DFT results

r²SCAN+rVV10 gives PbTcO4Br (space group C2/m, monoclinic) an energy above hull of 30 meV/atom, a cohesive energy of 4.64 eV/atom, a density of 5.10 g/cm³ and a formation energy with spin-orbit coupling of -1.362 eV/atom.
GW (G0W0@r²SCAN) gives YFeO3 (space group P63/mmc) a calculated least direct gap of 2.35 eV, a calculated band gap with spin-orbit coupling of 2.30 eV, a quasiparticle weight at valence top of 0.69 and a quasiparticle weight at conduction bottom of 0.64. In experiments on YFeO3 (Pnma), the band gap is 2.58 eV.